With r²SCAN, we obtain for Mg2Ir5ZnP2 in P4/mbm a plasma energy of 4.05 eV, an rms Fermi velocity ⟨v_F²⟩^(1/2) of 5.84 ×10⁵ m/s, a ρ_0λ product of 18.9 ×10⁻¹⁶ Ω m², a plasma frequency along the direction where it is lowest of 2.86 eV, an ω_p,max of 5.73 eV and a ρ × λ (best axis) of 9.93 ×10⁻¹⁶ Ω m².
Calculations on Hf8Sb2As in C2/m with r²SCAN yield a plasma energy of 2.94 eV, an rms Fermi velocity ⟨v_F²⟩^(1/2) of 3.42 ×10⁵ m/s, a ρ_0λ product of 20.5 ×10⁻¹⁶ Ω m², a plasma frequency along the direction where it is lowest of 2.04 eV, an ω_p,max of 4.06 eV and a ρ × λ (best axis) of 11.6 ×10⁻¹⁶ Ω m².
With r²SCAN, we obtain for Sc5Cu4In in P4/mmm a plasma energy of 4.55 eV, an rms Fermi velocity ⟨v_F²⟩^(1/2) of 4.70 ×10⁵ m/s, a ρ_0λ product of 11.5 ×10⁻¹⁶ Ω m², a plasma frequency along the direction where it is lowest of 3.96 eV, an ω_p,max of 4.82 eV and a ρ × λ (best axis) of 10.2 ×10⁻¹⁶ Ω m².
With r2SCAN+rVV10, we obtain for Ag2MgAlSe4 (silver magnesium aluminum selenide) in I-4 a plasma energy of 1.64 eV, an rms Fermi velocity ⟨v_F²⟩^(1/2) of 1.65 ×10⁵ m/s, a ρ_0λ product of 34.0 ×10⁻¹⁶ Ω m², a plasma frequency along the direction where it is lowest of 1.56 eV, an ω_p,max of 1.68 eV and a ρ × λ (best axis) of 30.4 ×10⁻¹⁶ Ω m².